Computed values

r2SCAN run on Y6InS4 (Cmcm, orthorhombic) finished: intensity reflection coefficient at 450 nm = 37 %, intensity reflection coefficient at 550 nm = 51 %, intensity reflection coefficient at 633 nm = 57 %, intensity reflection coefficient at 650 nm = 57 %
r2SCAN+U run on Fe4O5F3 (P-1) finished: electron band mass = 1.20 m₀
r2SCAN run on Bi2O3 (Pbcn) finished: electron band mass = 0.56 m₀
r2SCAN run on Sc2Ir2B (Pmc21, orthorhombic) finished: density ρ = 11.18 g cm⁻³, E_hull (compound itself excluded from the hull) = 85 meV/atom, energy of cohesion = 6.64 eV/atom, N(EF) = 0.24 per eV per atom
r2SCAN run on Ba2Pt6BAs (R-3m, rhombohedral) finished: unscreened plasma energy of the conduction electrons = 2.14 eV, smallest principal Drude plasma energy ħω_p = 1.56 eV, lowest volume plasmon energy Ep = 11.82 eV, total solar absorptance of an opaque surface = 44 %, daylight transmission at 10 nm thickness = 24 %, hyperbolic spectral bandwidth Δ(ħω) = 0.00 eV
MACE-MPA-0 (machine-learned potential) run on CoNi5 (P4/mmm), -0.8% uniaxial strain along [110] finished: lowest optical-branch frequency at the BZ center (negative for an imaginary mode) = 109.0 1/cm
r2SCAN run on ScGa7N8 (Cm, monoclinic) finished: r.m.s. amplitude of vibration of nitrogen parallel to the a axis at 298 K = 0.065 Å, b-axis RMS displacement of N at 298 K = 0.065 Å, root mean square atomic displacement (N, ∥ c, 298 K) = 0.065 Å
PBEsol run on Rb2SnBr2Cl4 (I4/mmm) (remark: doubtful) finished: harmonic mean of the directional hole effective masses = 1.214 m₀
r2SCAN run on V2Rh5Ir (Amm2, orthorhombic) finished: N(EF) including spin-orbit coupling = 0.54 per eV per atom, cohesive energy Ec including the spin-orbit interaction = 5.69 eV/atom
r2SCAN run on YNbCo2Sb2 (Pmn21, orthorhombic) finished: Bader volume averaged over Y sites = 15.0 Å3, Bader volume averaged over Nb sites = 15.4 Å3, Bader volume averaged over Co sites = 15.6 Å3, Bader volume averaged over Sb sites = 26.3 Å3
r2SCAN with HSE06 band edges run on RuIn3 (P42/mnm), Ga on In's site, site 4c at 0 0.5 0, in the growth that favours it most finished: formation energy E_f of the defect with charge 0 for a Fermi level at the top of the valence band = 0.08 eV
r2SCAN+rVV10 run on LaScGa (P4/nmm) finished: shear modulus of elasticity = 21 GPa, Young's modulus = 55 GPa
r2SCAN run on UPu3P4 (Pm-3m, cubic) finished: calculated Eg = 0.0 eV
r2SCAN+U and HSE06 run on BaMn(CO3)F2 (P63/m, hexagonal) finished: wavenumber of the most intense infrared band = 1461 1/cm, intensity of the strongest infrared line = 2765 km/mol, total IR intensity = 4235 km/mol, frequency of the highest polar LO mode = 1543 1/cm
r2SCAN run on Ta10Ga6N (P-31m) finished: abs. cross section per particle volume (small sphere in water, 400–700 nm) = 12 μm²/μm³, abs. cross section per particle volume (small sphere in water, 700–1350 nm) = 4.6 μm²/μm³
TASK run on InGaSb2 (I-42d, tetragonal) finished: calculated width of the largest electronic gap close to EF = 0.435 eV, calculated energy of the lowest unoccupied state relative to the highest occupied state = 0.435 eV [experiment: Ga0.5In0.5Sb (alloy, F-43m): band gap 0.34 eV]